DFT results

| compound | space group | case | method | remark | result | experiment |
|---|---|---|---|---|---|---|
| Ti6Cu8Be15 | Fm-3m | - | DFT-r2SCAN | - | volume 10.6 Å³ per atom | - |
| BeTe | F-43m | -1% uniaxial strain along [111] | PBEsol on HSE06 bands + spin-orbit coupling | - | electron mobility at 300 K (mean over directions) 465.5 cm²/(V s); electron mobility at 300 K (along the stress) 428.6 cm²/(V s); electron mobility at 300 K (across the stress, on average) 484.0 cm²/(V s); hole mobility at 300 K (mean over directions) 873.5 cm²/(V s); hole mobility at 300 K (along the stress) 1416 cm²/(V s); hole mobility at 300 K (across the stress, on average) 602.4 cm²/(V s) | unstrained BeTe (zincblende, F-43m): hole mobility 20 cm²/(V s) (298 K) |
| 4H-ZnS | - | - | HSE06@PBE | - | calculated band gap 3.45 eV | band gap 3.85 eV (4H) |
| Hf2TiC3 | Immm | - | DFT-PBEsol | - | elastic Debye temperature 608.9 K | - |
| LaMn2Pt3 | Cmmm | - | DFT-r2SCAN | - | density 12.45 g/cm³; energy above competing phases 81 meV/atom; cohesive energy 5.42 eV/atom; states at Fermi level 0.45 per eV per atom | - |
| TiNb2Cd | P4mm | - | r²SCAN+rVV10 | the magnetic order is undecided | largest atomic moment 0.35 μB; magnetisation 0.00 T; size of the spin polarisation at Fermi level 0.0 %; lead of parallel spins over the best other order -1.5 meV per magnetic atom | - |
| CaAu | Cmcm | - | DFT-r2SCAN | - | volume 25.1 Å³ per atom | - |
| Zr2Ga | I4/mcm | - | isotropic Eliashberg theory in PBEsol | - | superconducting temperature by isotropic Eliashberg theory 1.6 K | superconducting temperature 0.38 K (C16) |
| AgCdAl8 | R3m | - | DFT-r2SCAN | - | volume 16.6 Å³ per atom | - |
| spinel Co2FeS4 | - | - | DFT-PBE | - | density 4.83 g/cm³; energy above competing phases 71 meV/atom; cohesive energy 4.31 eV/atom; states at Fermi level 0.77 per eV per atom | - |
| CsPbF3 | P1 | - | r²SCAN+rVV10 | - | formation energy -2.73 eV per atom | - |
| Tl2SiTeO6 | P-31c | - | r²SCAN+rVV10 | - | shear modulus 31 GPa; Young's modulus 76 GPa | - |
| HfMoN2 | P-6m2 | under biaxial strain of -1.2% in the (11-20) plane | DFT-PBE | - | lattice constant a 2.961 Å; lattice constant c 11.34 Å; density 11.54 g/cm³; mean distance to the nearest neighbour 2.217 Å; shortest distance from Hf to its first shell of neighbours 2.240 Å; longest distance from Hf to its first shell of neighbours 2.258 Å | - |
| body-centered tetragonal In | - | under biaxial strain of +0.5% in the (110) plane | PBE+D4 | doubtful | energy relative to the unstrained cell 0.349 meV/atom | - |
| Mg2Rh5BeB2 | P4/mbm | - | DFT-r2SCAN | - | density 8.23 g/cm³; energy above competing phases -47 meV/atom; cohesive energy 5.32 eV/atom; states at Fermi level 0.28 per eV per atom | - |
| Ho2ZnTiO6 | P21/m | - | DFT-PBEsol | 4f moments left out | magnetic moment 0.00 μB per atom | - |